Computed values

Calculations on Pd8AuAs2 [C2/m] with DFT (r2SCAN) yield an Im ε_inter at ħω = 3 eV of 10 and an Im ε_inter at ħω = 5 eV of 5.8.
With DFT (r2SCAN), we obtain for WMo15 [Cmmm] an Im ε_inter at ħω = 3 eV of 25 and an Im ε_inter at ħω = 5 eV of 21.
Calculations on EuPaP2 [R-3m] with DFT (r2SCAN) yield an Im ε_inter at ħω = 0.5 eV of 38, an Im ε_inter at ħω = 0.75 eV of 20, an Im ε_inter at ħω = 1 eV of 13, an Im ε_inter at ħω = 1.25 eV of 8.6, an Im ε_inter at ħω = 1.5 eV of 6.2 and an Im ε_inter at ħω = 2 eV of 9.2.
Calculations on palladium monosilicide [P4/nmm] with DFT (r2SCAN) yield an Im ε_inter at ħω = 3 eV of 17 and an Im ε_inter at ħω = 5 eV of 8.8.
With r²SCAN+U, we obtain for MnTeO2 [R-3m] an Im ε_inter at ħω = 3 eV of 2.8 and an Im ε_inter at ħω = 5 eV of 5.0.
With DFT (r2SCAN), we obtain for Sr2AuIn3 [Fmmm] an Im ε_inter at ħω = 3 eV of 8.9 and an Im ε_inter at ħω = 5 eV of 4.2.
With DFT (r2SCAN), we obtain for VAgSb [P4/nmm] an Im ε_inter at ħω = 0.5 eV of 46, an Im ε_inter at ħω = 0.75 eV of 20, an Im ε_inter at ħω = 1 eV of 31, an Im ε_inter at ħω = 1.25 eV of 27, an Im ε_inter at ħω = 1.5 eV of 23 and an Im ε_inter at ħω = 2 eV of 16.
With DFT (r2SCAN), we obtain for TiNb2C2 [C2/c] an Im ε_inter at ħω = 0.5 eV of 55, an Im ε_inter at ħω = 0.75 eV of 30, an Im ε_inter at ħω = 1 eV of 25, an Im ε_inter at ħω = 1.25 eV of 26, an Im ε_inter at ħω = 1.5 eV of 28 and an Im ε_inter at ħω = 2 eV of 20.
Calculations on Nb2W [Fmmm] with DFT (r2SCAN) yield an Im ε_inter at ħω = 3 eV of 20 and an Im ε_inter at ħω = 5 eV of 23.
With DFT (r2SCAN), we obtain for Ba3Pd7Ga2 [R-3m] an Im ε_inter at ħω = 0.5 eV of 69, an Im ε_inter at ħω = 0.75 eV of 33, an Im ε_inter at ħω = 1 eV of 19, an Im ε_inter at ħω = 1.25 eV of 16, an Im ε_inter at ħω = 1.5 eV of 17 and an Im ε_inter at ħω = 2 eV of 16.
With DFT (r2SCAN), we obtain for Ti5Mo4Zn [P4/mmm] an Im ε_inter at ħω = 0.5 eV of 93, an Im ε_inter at ħω = 0.75 eV of 60, an Im ε_inter at ħω = 1 eV of 42, an Im ε_inter at ħω = 1.25 eV of 24, an Im ε_inter at ħω = 1.5 eV of 18 and an Im ε_inter at ħω = 2 eV of 18.
Calculations on Mg2Pt [I4/mcm] with DFT (r2SCAN) yield an Im ε_inter at ħω = 0.5 eV of 44, an Im ε_inter at ħω = 0.75 eV of 23, an Im ε_inter at ħω = 1 eV of 26, an Im ε_inter at ħω = 1.25 eV of 17, an Im ε_inter at ħω = 1.5 eV of 12 and an Im ε_inter at ħω = 2 eV of 8.2.